formula, symmetry, system, theory, remark, result
NaAgCaCl4, #74, -, r2SCAN+rVV10, -, field gradient Vzz (Na) 0.35 ×10²¹ V/m²; field gradient's asymmetry (Na) 0.37; quadrupole coupling size (Na) 0.882 MHz; highest NQR line (Na) 0.451 MHz; field gradient Vzz (Ag) -3.75 ×10²¹ V/m²; field gradient's asymmetry (Ag) 0.63
Ga4CN2O, #121, lattice parameters set to Al4CN2O values, r2SCAN meta-GGA, without LO-TO splitting, top optical phonon 860 cm⁻¹
ordered K0.5Na0.5NbO3, #51, superlattice period 2 + 2, r2SCAN meta-GGA, doubtful, hole mass (harmonic mean over directions) 1.529 m_e
Hf2MoSiC4, P3m1, -, DFT (PBEsol), -, density of states within about 0.2 eV of the Fermi level 0.280 states/eV per atom; elastic constant C11 272.6 GPa; elastic constant C12 128.0 GPa; elastic constant C13 130.6 GPa; elastic constant C33 352.5 GPa; elastic constant C44 -6.31 GPa
PbFe2I8, C2/m, -, r2SCAN+U+rVV10, -, "band centre from the valence band top (filled shells, I 5p) -1.51 eV"
Sr2InGaO5, #36, CB electrons, r2SCAN + spin-orbit coupling, -, highest power factor over relaxation time (300 K) 2.4 ×10¹⁰ W/(m K² s); highest power factor over relaxation time (600 K) 6.6 ×10¹⁰ W/(m K² s); highest power factor over relaxation time (900 K) 12 ×10¹⁰ W/(m K² s)
tetragonal samarium orthovanadate, #141, holes, HSE06 hybrid DFT, -, Seebeck coefficient at 300 K (doping 1e+18 per cm³) 748 μV/K; Seebeck coefficient at 300 K (doping 1e+19 per cm³) 550 μV/K; Seebeck coefficient at 300 K (doping 1e+20 per cm³) 354 μV/K; Seebeck coefficient at 300 K (doping 1e+21 per cm³) 177 μV/K
hcp Pt, P63/mmc, -, r2SCAN meta-GGA, -, colour CIELAB (L*) 88; colour CIELAB (a*) 2; colour CIELAB (b*) 5; colour CIELAB (C*) 6